Calculated properties

orthorhombic MgAu2In2 (Pmmn) | r2SCAN | volume of the conventional unit cell: 212.2 Å³ | number of formula units Z: 2 | volume per atom: 21.22 Å³
trigonal Ni2Au3CuSn6 (P-31c) | r2SCAN | volume of the conventional unit cell (Z = 2): 476.9 Å³
Ba2YCu3O7 (Pmmm) | r2SCAN | volume of the conventional unit cell (13 atoms): 172.0 Å³
cubic Cs2PdF6 (Fm-3m) | r2SCAN | volume of the conventional unit cell (36 atoms): 730.8 Å³
orthorhombic Mn3Sb2O4I4 (Cmce) | r2SCAN+U+rVV10 | volume of the conventional unit cell (Z = 4): 1325 Å³
Cs2PtVS4 (Fddd) | r2SCAN+rVV10 | volume of the conventional unit cell: 1819 Å³ | number of atoms in the cell: 64 | volume per atom: 28.42 Å³
tetragonal AgCuHgGeS4 (I-4) | HSE06 | volume of the conventional unit cell (Z = 2): 346.7 Å³ | volume per atom: 21.67 Å³
orthorhombic Cr3RhB3 (Cmcm) | r2SCAN | volume of the conventional unit cell: 273.3 Å³ | number of atoms in the cell: 28